Simulation summary

KCe2Se4 [Imma] was studied in r²SCAN+rVV10, where its volume per atom equals 33.1 Å3/atom.

GaIn3As4 [P2/m, monoclinic] (at 6 GPa) was studied in HSE06, where its near-Fermi-level density of states (DOS, window half-width ≈ 0.2 eV) equals 0.259 states/eV per atom.

Within LDA, In4SeS3 [Cm, monoclinic] (-0.5% biaxial strain in the (100) plane) is found to have a volume per atom of 25.9 Å3/atom.

Within r²SCAN+rVV10, the delafossite-type PtCoO2(11−20)–Au(111) interface is found to have a work of interfacial separation per unit area of 1.76 J/m^2, a W_adh (upper limit 2 × metal surface energy) of 1.76 J/m^2, a contact angle of 64 ° and an interface distance d_int of 2.21 angstrom.

Within HSE06 + spin-orbit coupling, ScTaCo2Sb2 [Pmn2_1, orthorhombic] is found to have an intrinsic S_aa(600 K) of 473 uV/K, an intrinsic S_aa(900 K) of 219 uV/K, an undoped b-axis Seebeck coefficient at 600 K of -943 uV/K, an undoped b-axis Seebeck coefficient at 900 K of -496 uV/K, a thermoelectric power of the undoped crystal parallel to the c axis at 600 K of -161 uV/K and a thermoelectric power of the undoped crystal parallel to the c axis at 900 K of -205 uV/K.

CsBa2BiO5 [Immm] was studied in r2SCAN, where its computed direct gap E_g,dir with spin-orbit coupling included equals 2.03 eV.

Within r²SCAN+rVV10, melt-quenched amorphous Si0.9Zr0.1O1.45N0.36 (remark: a learned potential made the glass; this method failed its lab check; its conductivities tend to be low) is found to have a vibrational thermal conductivity at 100 K in the Allen–Feldman model of 0.416 W m⁻¹ K⁻¹, a vibrational thermal conductivity at 150 K in the Allen–Feldman model of 0.592 W m⁻¹ K⁻¹, a vibrational thermal conductivity at 200 K in the Allen–Feldman model of 0.717 W m⁻¹ K⁻¹, a vibrational thermal conductivity at 250 K in the Allen–Feldman model of 0.809 W m⁻¹ K⁻¹, a vibrational thermal conductivity at 400 K in the Allen–Feldman model of 0.978 W m⁻¹ K⁻¹ and a vibrational thermal conductivity at 500 K in the Allen–Feldman model of 1.04 W m⁻¹ K⁻¹.

Rb2BiWO4(PO4) [Ibca, orthorhombic] was studied in r2SCAN, where its average atomic basin volume of rubidium from Bader analysis equals 26.9 Å3, its average atomic basin volume of bismuth from Bader analysis equals 16.4 Å3, its average atomic basin volume of tungsten from Bader analysis equals 12.2 Å3, its average atomic basin volume of phosphorus from Bader analysis equals 2.8 Å3 and its average atomic basin volume of oxygen from Bader analysis equals 17.5 Å3.

Hf3Cu4Ge4 [Immm, orthorhombic] was studied in r2SCAN, where its ω_p equals 3.67 eV, its v_F,rms equals 4.46 ×10⁵ m/s, its interconnect figure of merit ρλ equals 17.8 ×10⁻¹⁶ Ω m², its ω_p,min equals 3.27 eV, its plasma frequency along the direction where it is highest equals 4.21 eV and its product of bulk resistivity and mean free path (ρ_0λ) along the optimal axis equals 13.7 ×10⁻¹⁶ Ω m².

Ce2O3 [P-3m1] was studied in r²SCAN+U, where its average Ce Bader charge equals 2.08 e and its average O Bader charge equals -1.38 e.

Ca16Sn15AsO48 [P-1, triclinic] was studied in r²SCANh, where its volume per atom equals 12.2 Å3/atom.

Within r²SCAN+rVV10, beta-Al2TiO5 [Cmcm, orthorhombic] is found to have a volume per atom of 10.1 Å3/atom.

Ti2NbAlC2 [P3m1] was studied in PBEsol, where its ρ(300 K) equals 32.5 micro-ohm cm.

Within r2SCAN, RbKFe4S6 [Amm2, orthorhombic] is found to have a Rb 4p orbital occupancy per atom of 6.0, a band center ε_4p − E_VBM of occupied Rb states of -10.55 eV, a K 3p orbital occupancy per atom of 6.0, a band center ε_3p − E_VBM of occupied K states of -13.68 eV, a Fe 3d orbital occupancy per atom of 6.4 and a band center ε_3d − E_VBM of occupied Fe states of -3.12 eV.

C8H7NS [P2_1, monoclinic] was studied in r²SCAN+rVV10, where its absolute value of the nuclear quadrupole coupling constant of sulfur equals 42.3 MHz and its position of the highest-frequency peak in the sulfur NQR spectrum equals 23.3 MHz.

Within HSE06, C20H14Co [P-1] is found to have a highest Co on-site moment magnitude within atom-centered spheres of 0.87 μ_B.

Within HSE06, Ba3PdBi2 [Pnma, orthorhombic] is found to have a computed energy band gap of 0.61 eV.

Cs3Rb2TlBr6 [C2/m] was studied in r²SCAN+rVV10, where its density of states effective mass for electrons equals 1.3 m0, its effective conduction band density of states (300 K) equals 3.7e+19 cm⁻³, its ΔE to next CB equals 0.54 eV, its m_h equals 3.9 m0, its hole DOS mass m_dh equals 5.3 m0 and its hole effective density of states (Nv) at 300 K equals 3.1e+20 cm⁻³.

Hf3FeCo8 [R3m] was studied in r2SCAN, where its average atomic basin volume of hafnium from Bader analysis equals 13.3 Å3, its average atomic basin volume of iron from Bader analysis equals 13.2 Å3 and its average atomic basin volume of cobalt from Bader analysis equals 13.1 Å3.

Within r2SCAN, ZrIrP [Pnma] is found to have an interband ε_2 at 0.5 eV of 30, an interband ε_2 at 0.75 eV of 22, an interband ε_2 at 1 eV of 17, an interband ε_2 at 1.25 eV of 18, an interband ε_2 at 1.5 eV of 24 and an interband ε_2 at 2 eV of 28.

Within HSE06 + spin-orbit coupling, conduction-band electrons in Mg2Sn2As3P [C2, monoclinic] is found to have a thermopower at 300 K for a doping level of 1e+18 cm⁻³ of -222 uV/K, a thermopower at 300 K for a doping level of 1e+19 cm⁻³ of -76 uV/K and a thermopower at 300 K for a doping level of 1e+20 cm⁻³ of -33 uV/K.

MnFeSiO4 [Pnma, orthorhombic] (at 300 K) was studied in r²SCAN+U, where its lattice thermal conductivity along the a axis equals 2.3 W m⁻¹ K⁻¹, its LTC along the b-axis equals 4.8 W m⁻¹ K⁻¹ and its κ_L along c equals 4.4 W m⁻¹ K⁻¹.

Within r2SCAN, the CdS(10-10)–TaB2 interface is found to have an interfacial energy of 0.30 J/m^2.

HfTiLi [P4/nmm, tetragonal] was studied in r2SCAN, where its volume per atom equals 20.0 Å3/atom.

Within r²SCAN+U+rVV10, V3(PO4)4 [C2/c, monoclinic] is found to have a ΔE_hull of 123 meV atom⁻¹ and a theoretical density of 2.81 g/cc.

Sr2NbWN5 [Cmc21] was studied in r2SCAN, where its electronic contribution to the dielectric constant equals 6.23, its ionic contribution to the dielectric constant equals 16.9, its index of refraction equals 2.50, its birefringence Δn equals 0.564, its R (below E_g) equals 0.183 and its α_el equals 20.6 Å³ per formula unit.

Within r²SCAN+rVV10, TlTcHBr6 [P1, triclinic] is found to have a Tl 6s orbital occupancy per atom of 2.0, a band center ε_6s − E_VBM of occupied Tl states of -3.53 eV, a Tl 6p orbital occupancy per atom of 0.8, a Tc 4d orbital occupancy per atom of 5.3, a band center ε_4d − E_VBM of occupied Tc states of -2.81 eV and a H 1s orbital occupancy per atom of 0.6.

The As(C) defect (site 6 of 6) in GeSi3C3Sn [P1, triclinic] (1 in 12) was studied in r2SCAN, where its ΔE_sub equals 0.62 eV.

Within r2SCAN, Ba3Sc2P4 [Pnna, orthorhombic] is found to have a net magnetization of 0.00 μB per atom.

Within MACE-MPA-0 (machine-learned potential), Ag2SnH6 [P-3m1, trigonal] is found to have a lowest zone-center optical phonon frequency (negative if imaginary) of -128.4 1/cm.

Within PET-OMat-S (machine-learned potential), Nb2Cu [I4/mcm] is found to have a volume per atom of 16.3 Å3/atom.

Within r2SCAN, RbGaSnF6 [P3, trigonal] is found to have a ΔE_hull of 33 meV atom⁻¹, an atomization energy per atom of 4.13 eV per atom, a theoretical density of 4.38 g/cc and a heat of formation with spin-orbit effects included of -2.781 eV per atom.